Q: What does r²SCAN give for a substitutional Sn impurity at the Si site (Sn_Si) in β-silicon nitride (#176)?
A: The (0/2−) defect level above the top of the valence band is 3.55 eV.

Q: What does r2SCAN with HSE06 band edges give for O vacancy in gamma-Y2Si2O7 (P21/c) (site 2a at 0 0 0) (remark: further charges may be stable)?
A: The (2+/0) defect level above the top of the valence band is 3.80 eV and the (2+/0) defect level below the bottom of the conduction band is 2.92 eV.

Task: estimate the HSE result for a S-site vacancy (V_S) in Ag2SSe2Sn (#36).
Answer: (0/−) defect level above the top of the valence band 0.54 eV and (0/−) defect level below the bottom of the conduction band 0.27 eV

Task: estimate the r2SCAN with HSE06 band edges result for Sn vacancy in Al2Sn(BO3)2F2 (I41/amd) (remark: further charges may be stable).
Answer: (−/2−) defect level above the top of the valence band 2.91 eV and (−/2−) defect level below the bottom of the conduction band 2.42 eV